orthorhombic CsLiTe (Pnma, no. 62) was studied in GGA-PBEsol, where its cell volume V equals 456.3 Å³ and its number of formula units Z equals 4.